CSiY3 [Pm-3m] / WC / density of states within about 0.2 eV of the Fermi energy: 0.429 states/eV per atom
Cu2Eu2GeSi [P-6m2] / PBEsol / density of states within about 0.2 eV of the Fermi energy: 2.136 states/eV per atom / spin polarisation in the vicinity of the Fermi level: 71.84 % / GH: 38.33 GPa / E_VRH: 97.59 GPa / second-order elastic constant C11: 149.1 GPa / second-order elastic constant C12: 58.62 GPa
EuPd5 [P6/mmm], -0.5% biaxial strain in the (0001) plane / PBEsol / density of states within about 0.2 eV of the Fermi energy: 2.632 states/eV per atom / spin polarisation in the vicinity of the Fermi level: 66.84 % / largest local spin magnetic moment μ_spin: 6.400 μB / energy relative to the unstrained structure: 0.748 meV atom⁻¹ / avg. in-plane stress (+ = tension): -1.187 GPa
PtNi2Ge4 [R-3m], -2.4% biaxial strain in the (0001) plane / PBEsol / density of states within about 0.2 eV of the Fermi energy: 0.350 states/eV per atom / energy relative to the unstrained structure: 15.96 meV atom⁻¹ / avg. in-plane stress (+ = tension): -7.104 GPa
Pt2RhSc [P4/mmm], +2% uniaxial strain along [100] / LDA / density of states within about 0.2 eV of the Fermi energy: 0.872 states/eV per atom / Fermi velocity averaged over the Fermi surface: 4.085 10⁵ m/s
HfSe2Te2Ti [P3m1] / rVV10 / density of states within about 0.2 eV of the Fermi energy: 0.354 states/eV per atom
AuGaHf [P-62m], on the lattice of HfRhGa / r²SCAN / density of states within about 0.2 eV of the Fermi energy: 0.483 states/eV per atom / GH: 53.86 GPa / E_VRH: 148.8 GPa / second-order elastic constant C11: 295.7 GPa / second-order elastic constant C12: 181.6 GPa / second-order elastic constant C13: 191.9 GPa
InP [P4/nmm] / HSE06+D3(BJ) (remark: doubtful) / density of states within about 0.2 eV of the Fermi energy: 0.227 states/eV per atom / Fermi velocity averaged over the Fermi surface: 4.286 10⁵ m/s
Cu5Ge [R32], -0.75% uniaxial strain along [11-20] / r²SCAN / density of states within about 0.2 eV of the Fermi energy: 0.270 states/eV per atom / energy relative to the unstrained structure: 0.239 meV atom⁻¹ / uniaxial stress (+ tensile, − compressive): -0.874 GPa
BaNiO6SbSr [F-43m], -2% biaxial strain in the (001) plane / r²SCAN / density of states within about 0.2 eV of the Fermi energy: 0.174 states/eV per atom / energy relative to the unstrained structure: 9.792 meV atom⁻¹ / avg. in-plane stress (+ = tension): -6.357 GPa
RuPt [P4/mmm], +2.25% shear strain between [001] and [100] / PBEsol / density of states within about 0.2 eV of the Fermi energy: 1.337 states/eV per atom / Fermi velocity averaged over the Fermi surface: 4.833 10⁵ m/s / energy relative to the unstrained structure: 5.239 meV atom⁻¹ / shear stress σs: 5.168 GPa
Fe6PdPt [P-6m2] / LAK / density of states within about 0.2 eV of the Fermi energy: 0.721 states/eV per atom / spin polarisation in the vicinity of the Fermi level: -65.87 % / largest local spin magnetic moment μ_spin: 3.118 μB